First-principles data

## MoZn6 (Fm-3m), Cu substituting for Zn, 1 in 24
optB88-vdW results
density of states within about 0.4 eV of the Fermi level: 0.689 states/eV per atom

## CdCl$_{8}$IrNa$_{2}$ (P2/m)
r²SCAN+rVV10 results
field gradient Vzz (Na): 0.68 ×10²¹ V/m²
field gradient's asymmetry (Na): 0.56
quadrupole coupling size (Na): 1.70 MHz
highest NQR line (Na): 0.893 MHz
field gradient Vzz (Cd): -17.4 ×10²¹ V/m²
field gradient's asymmetry (Cd): 0.57

## Sr3CaTe4 (Cmmm), electrons
HSE06 + spin-orbit coupling results
Seebeck coefficient at 900 K (doping 1e+18 per cm³): -622 μV/K
Seebeck coefficient at 900 K (doping 1e+19 per cm³): -424 μV/K
Seebeck coefficient at 900 K (doping 1e+20 per cm³): -232 μV/K
Seebeck coefficient at 900 K (doping 1e+21 per cm³): -81 μV/K

## Bi$_{2}$O$_{2}$S$_{3}$Sr$_{2}$ (C2/m), N$_{S}$, site 4i at 0.37 0 0.29, in the growth that favours it most
r²SCAN with HSE06 band edges results
formation energy with Fermi level at valence band top (charge +1): 4.72 eV
formation energy with Fermi level at valence band top (charge 0): 3.94 eV
formation energy with Fermi level at valence band top (charge -1): 4.26 eV